tetragonal BiCo₁₃La₆ [I4/mcm, No. 140] / r²SCAN / electrons per atom (filled shells, La 5d): 2.4 / band centre from the Fermi level (filled shells, La 5d): -1.77 eV / electrons per atom (filled shells, La 4f): 0.2 / band centre from the Fermi level (filled shells, La 4f): -1.36 eV / electrons per atom (filled shells, Co 3d): 7.7 / band centre from the Fermi level (filled shells, Co 3d): -2.60 eV
CrAl2 [Cmcm], Sn substituting for Al (next to 8 Al and 6 Cr), 1 in 32 / r²SCAN+rVV10 (remark: doubtful: it includes the strain energy of another functional's geometry) / substitution energy: 1.24 eV
monoclinic Cs₅SiBiAs₂(101) surface [P2₁/m, No. 11] / r²SCAN / surface energy: 0.14 J/m²
tetragonal Sn₄CdTe₅ [I4/mmm, No. 139] / PET-OMat-S (machine-learned potential) (remark: without LO-TO splitting) / top optical phonon: 116 cm⁻¹